* AgF$_{6}$NaTc (P$\bar{3}$1c, #163): r2SCAN volume of the unit cell 266.9 Å³, number of atoms in the cell 18
* AsIn$_{2}$N$_{8}$PZn$_{4}$ (Pm, #6): PET-MAD-S 1.6 (machine-learned potential) volume of the conventional unit cell (Z = 1) 190.9 Å³